Compound & Space group & Method & Result \\
\hline
Fe$_{2}$NiZnN & P4/mmm & r²SCAN+rVV10 & conventional cell volume 53.54 Å³; number of formula units Z 1 \\
NaCl-type gallium(III) arsenide & - & SCAN & volume of the unit cell (8 atoms) 150.4 Å³; volume per atom 18.80 Å³ \\
ordered Ga$_{1.5}$Al$_{0.5}$O$_{3}$ & R$\bar{3}$ & DFT-PBE & unit-cell volume (hexagonal axes, 60 atoms) 585.7 Å³ \\
Ni$_{5}$GeAs$_{2}$ & Immm & DFT-PBEsol & cell volume (16 atoms) 199.4 Å³ \\